Q: What does PBEsol give for Ta3Cu2 (space group I4/mmm) (at 4 GPa) (remark: without LO-TO splitting)?
A: The highest-frequency Γ mode without LO–TO splitting is 213 cm-1.

Q: What does r²SCAN+rVV10 shifted to the HSE06 gap give for Na5InCl6 (space group C2/m)?
A: The static refractive index n(0) is 1.74, the electronic part of the relative permittivity (ε_el) is 3.04, the real refractive index (589 nm) is 1.79, the zero-frequency electronic birefringence Δn(0) is 0.003, the birefringence at a wavelength of 589 nm is 0.003 and the Abbe number V_d is 22.

Q: What does HSE06 give for Al(i) migration in moly disulfide (MoS2) (bulk 2H, q = +1) (remark: this method missed its lab check)?
A: The barrier height for (0 0 1) in-plane migration is 1.33 eV.

Task: estimate the r2SCAN result for Na2SrEuF8 (space group I-4m2).
Answer: formation energy from the elements -3.38 eV atom⁻¹